Li8BaAl (R-3m) was studied in r²SCAN, where its conventional cell volume (hexagonal axes) equals 735.6 Å³ and its number of formula units Z equals 3.
Ga$_3$Zr (P6$_3$/mmc) was studied in r²SCAN, where its volume of the unit cell (8 atoms) equals 139.8 Å³ and its volume per atom equals 17.47 Å³.
Hg$_2$SSe (P3m1) was studied in r²SCAN, where its unit cell volume equals 111.7 Å³ and its number of formula units Z equals 1.
Within PET-OMat-S (machine-learned potential), Li2CuSb (F-43m) is found to have a cell volume (16 atoms) of 254.5 Å³.
Mo$_4$Nb$_5$Ta$_3$ (I4/mmm) was studied in r2SCAN+SOC, where its unit cell volume equals 410.4 Å³ and its number of atoms in the cell equals 24.
Within r2SCANh, D022 Al$_3$Ti is found to have a volume of the unit cell (8 atoms) of 124.5 Å³.
Within r²SCAN, Ti$_3$H$_2$Se$_3$ (P$\bar{6}$2m) is found to have a unit cell volume (8 atoms) of 107.5 Å³.
Within PBE, Zn$_3$Mg$_2$O$_5$ (Imm2) is found to have a unit-cell volume of 245.2 Å³ and a number of atoms in the cell of 20.
Sc2O2BrI (P4mm) was studied in PET-OMat-S+D3(BJ) (machine-learned potential), where its cell volume (6 atoms) equals 115.0 Å³.
Within LDA, orthorhombic SiS$_2$ (Ibam) is found to have a unit-cell volume (Z = 4) of 270.4 Å³ and a volume per atom of 22.53 Å³.
HfCa$_2$S$_4$ (Pbam) was studied in PBEsol, where its unit cell volume equals 306.0 Å³ and its number of formula units Z equals 2.
Al$_3$Ge (Pm$\bar{3}$m) was studied in r²SCAN, where its cell volume V equals 66.16 Å³ and its number of formula units Z equals 1.
V$_3$Cl$_8$ (C2/m) was studied in r2SCAN+U+rVV10, where its unit-cell volume (Z = 2) equals 496.1 Å³ and its volume per atom equals 22.55 Å³.
Sr2Au3Si (Pmm2) was studied in HSE12s+SOC, where its unit cell volume (Z = 1) equals 150.2 Å³.
Within PET-OMat-S (machine-learned potential), Cu$_2$RuCa (R3m) is found to have a volume of the unit cell (hexagonal axes, 12 atoms) of 226.8 Å³.
HfTaTe (P4/nmm) was studied in r2SCAN+rVV10, where its unit cell volume (Z = 2) equals 137.3 Å³.
3R-InCuO$_2$ was studied in rVV10, where its unit cell volume (hexagonal axes) equals 172.3 Å³ and its number of atoms in the cell equals 12.
Within r²SCAN, GaPt$_2$Zr$_2$Sb (P$\bar{4}$m2) is found to have a unit cell volume (6 atoms) of 124.3 Å³.
In$_2$CuCo$_2$ (I4/mmm) was studied in PBEsol, where its cell volume (Z = 2) equals 146.0 Å³.
Within PBEsol, Zr6FeCd5 (Immm) is found to have a unit cell volume (Z = 2) of 480.6 Å³.
Within SG4, V2Pd (C2/m) is found to have a cell volume (Z = 2) of 81.09 Å³.
TiGa$_2$O$_2$ (C222$_1$) was studied in r²SCAN, where its volume of the conventional unit cell equals 2267 Å³ and its number of formula units Z equals 32.
Within MACE-MPA-0 (machine-learned potential), anatase-type ZrO$_2$ (I4$_1$/amd) is found to have a cell volume V (Z = 4) of 179.9 Å³ and a volume per atom of 14.99 Å³.
PtCoO$_3$ (R$\bar{3}$) was studied in r2SCAN+U, where its volume of the unit cell (hexagonal axes) equals 324.3 Å³ and its number of formula units Z equals 6.
GeTeO$_4$ (P2$_1$/m) was studied in HSE06, where its cell volume (Z = 2) equals 191.5 Å³ and its volume per atom equals 15.96 Å³.
MgLi$_2$Cl$_4$ (Cmmm) was studied in r2SCAN+rVV10, where its volume of the conventional unit cell equals 266.4 Å³ and its number of formula units Z equals 2.
Within HSEsol, Cu$_3$BSe$_4$ (I$\bar{4}$2m) is found to have a cell volume of 289.3 Å³ and a number of atoms in the cell of 16.
AlCo$_4$Mn$_2$Ge (P4/mmm) was studied in r²SCAN, where its cell volume (Z = 1) equals 91.28 Å³ and its volume per atom equals 11.41 Å³.
Within r²SCAN, Zn$_2$Co$_2$Ge (P$\bar{3}$m1) is found to have a conventional cell volume (Z = 1) of 66.33 Å³.
CsI (F$\bar{4}$3m) was studied in PBE, where its volume of the conventional unit cell (Z = 4) equals 668.7 Å³.
SnSi$_3$ (P$\bar{4}$m2) was studied in SevenNet-0 (machine-learned potential), where its unit cell volume (8 atoms) equals 187.2 Å³.
Zn$_3$BeSe$_4$ (R3m) was studied in r2SCAN+rVV10, where its conventional cell volume (hexagonal axes) equals 506.5 Å³, its number of formula units Z equals 3 and its volume per atom equals 21.10 Å³.